First-principles data

When tetragonal LiOH [P4/nmm] is calculated with r2SCAN+rVV10, the 2p-projected electron count per O site in the occupied bands is 5.3, the occupied O 2p band centre relative to the VBM is -1.82 eV, the 1s-projected electron count per H site in the occupied bands is 0.3 and the occupied H 1s band centre relative to the VBM is -4.71 eV.
When moncheite (PtTe$_{2}$) is calculated with GGA-PBEsol, the elastic constant C$_{33}$ is 64.72 GPa, the elastic constant C$_{44}$ is 39.46 GPa, the Voigt-Reuss-Hill Poisson ratio ν$_{VRH}$ is 0.251, the longitudinal sound velocity v$_{l}$ (polycrystalline) is 3.374 km s⁻¹, the polycrystalline transverse sound velocity is 1.946 km s⁻¹ and the θ$_{D}$^el is 222.1 K.
We ran r2SCAN+rVV10 on boron aluminum oxide glass (Al/(B+Al) = 0.35) (remark: a learned potential made the glass) and found that its gravimetric density is 2.225 g cm⁻³, its modulus of elasticity is 56.582 GPa, its avg. CN of cations is 3.529, its mean bond length is 1.560 Å and its formation energy is -2.728 eV atom⁻¹.
When CuAu-ordered InAlAs$_{2}$ [P$\bar{4}$m2] is calculated with r2SCAN+rVV10 shifted to the HSE06 gap, the n$_{∞}$ is 3.07, the electronic contribution to the dielectric constant is 9.42, the index of refraction at 589 nm is 3.50, the optical birefringence (λ → ∞) is 0.013, the birefringence at 589 nm is 0.085 and the photon energy at which the direct absorption coefficient reaches 1 μm⁻¹ is 1.60 eV.
When NiBiAs [Pmn21] is calculated with r2SCAN meta-GGA, the magnitude of e²qQ/h at the Bi site is 233 MHz, the highest nuclear quadrupole resonance frequency of bismuth is 37.9 MHz, the V$_{zz}$ at the As nucleus is 9.97 ×10²¹ V/m², the η$_{Q}$(As) is 0.07, the magnitude of e²qQ/h at the As site is 75.0 MHz and the highest nuclear quadrupole resonance frequency of arsenic is 37.5 MHz.
When In substituting for Ge in Li2BaCd2Ge2 [R-3m] (1 in 8) is calculated with r2SCAN meta-GGA, the lattice parameter a is 4.625 Å, the unit-cell edge length c is 26.41 Å, the average of the 10 shortest interatomic distances from the doping site is 3.133 Å and the relative change in volume per atom is 1.817 %.
When triclinic CuMgP$_{2}$O$_{7}$ [P$\bar{1}$] is calculated with r2SCAN meta-GGA, the stiffness matrix element C$_{44}$ is 40.4 GPa, the stiffness matrix element C$_{55}$ is 27.0 GPa, the stiffness matrix element C$_{66}$ is 64.3 GPa, the stiffness matrix element C$_{14}$ is 10.4 GPa, the stiffness matrix element C$_{15}$ is -10.0 GPa and the stiffness matrix element C$_{16}$ is 4.4 GPa.
When tetragonal BaZnCm$_{2}$O$_{5}$ [I4/mcm] is calculated with r2SCAN meta-GGA, the hole effective mass in the ab plane is 1.2 mₑ and the hole effective mass along the c axis is 37 mₑ.